With PBEsol+DMFT at 600 K, paramagnetic, we obtain for Ba2FeSbO6 (space group Cmmm, no. 65) (double counting: following, kelvin: 600) a paramagnetic DMFT band gap of 1.0 eV, a largest long-lived local moment along one axis in paramagnetic DMFT of 4.7 μ_B and a max. local √⟨m_z²⟩ (DMFT) of 4.71 μ_B.

Calculations on PbTaS2 (space group P-6m2, no. 187) (wavelength: 633, thickness: 10) with r2SCAN yield a minimum ħω_p over polarizations of 2.65 eV, a reflectance at 633 nm of 41 %, a −ε1/ε2 at 633 nm of 0.00, a CIELAB lightness of 69, an a* of 2 and a CIE 1976 colour parameter b* of 1.

With r2SCAN, we obtain for Cd2Co3O8 (space group C2/m, no. 12) a net magnetization of 0.0 μ_B/atom.

With HSE06, we obtain for Be2AuInTe4 (space group I-4, no. 82) a calculated energy band gap of 1.4 eV.

With r2SCAN, we obtain for ordered Mo0.5W0.5C (space group P-6m2, no. 187) a near-Fermi-level density of states (DOS, window half-width ≈ 0.2 eV) of 0.157 states/eV per atom.

Calculations on double perovskite Cs2InSbCl6 with r2SCAN+rVV10 with independent particles and HSE06's gap yield an ε∞ (IPA) of 6.28, a spread in the absorption edge across light polarizations of 0.00 eV and an optical absorption coefficient α at 589 nm of 13.90 per μm.

With r2SCAN+rVV10, we obtain for Eu2PO3N (space group P2_1/m, no. 11) a max. atomic moment of 6.80 μ_B, a saturation magnetic polarisation Js of 1.69 T and a min(E_non-FM) − EFM of 5 meV per magnetic atom.

With HSE06 with spin-orbit coupling, we obtain for In3SeCl7 (space group P3m1, no. 156) a single-axis share of the spin texture at the conduction band minimum in HSE06 of 50 %, a CB-edge spin splitting Δc from HSE06 of 1 meV, a HSE06+SOC band gap of 3.71 eV, a HSE06 spin splitting at the valence band maximum of 39 meV, a Rashba spin-orbit coupling parameter at the bottom of the conduction band in HSE06 of 0.10 eV Å and a HSE06 overall share of conduction-band-edge spins along a single axis of 50 %.

With r2SCAN+rVV10, we obtain for KMn2AuAs2 (space group I4mm, no. 107) a mass per unit volume of 5.74 g cm⁻³, a decomposition energy ΔEd (compound minus competing phases) of 32 meV atom⁻¹ and a cohesive energy Ec of 3.46 eV per atom.

With PBE, we obtain for TiTaC (space group Cmmm, no. 65) a ΔEf of -0.6 eV per atom.

Calculations on LaRhBi (space group Pnma, no. 62) with r2SCAN yield a ΔEf of -0.9 eV per atom.

With r2SCAN, we obtain for CsCuH2 (space group C2/c) a calculated direct gap Eg^dir of 1.59 eV.